{"compound": "HoMn3InSe6", "space_group": "P1", "method": "PBE", "unit cell volume (11 atoms) [Å³]": 304.5, "volume per atom [Å³]": 27.68}
{"compound": "tetragonal SrHfO3", "space_group": "I4/mcm", "method": "PBEsol", "unit cell volume (Z = 4) [Å³]": 270.1}
{"compound": "pyrite-type IrS2", "method": "PBEsol", "unit cell volume [Å³]": 182.5, "number of atoms in the cell": 12, "volume per atom [Å³]": 15.21}
{"compound": "rock-salt HoTe", "space_group": "Fm-3m", "method": "r2SCAN+rVV10", "unit cell volume (8 atoms) [Å³]": 226.0}
{"compound": "HfCuGa2", "space_group": "Cmcm", "method": "SevenNet-0 (machine-learned potential)", "unit cell volume (Z = 4) [Å³]": 254.6}
{"compound": "Ba4ZrN4", "space_group": "P-1", "method": "r²SCAN", "unit cell volume (18 atoms) [Å³]": 406.4, "volume per atom [Å³]": 22.58}
{"compound": "VCdBr4", "space_group": "C2/m", "method": "rVV10", "unit cell volume (12 atoms) [Å³]": 331.8}
{"compound": "NaCl-type TmSb", "method": "MACE-MPA-0 (machine-learned potential)", "unit cell volume (8 atoms) [Å³]": 231.6}